When ZnGa (space group Cmcm) is calculated with r2SCAN, the N(E$_{F}$) is 0.27 per eV per atom.
When Ca2Pd2Cu (space group Fdd2) is calculated with r2SCAN, the N(E$_{F}$) is 0.36 per eV per atom.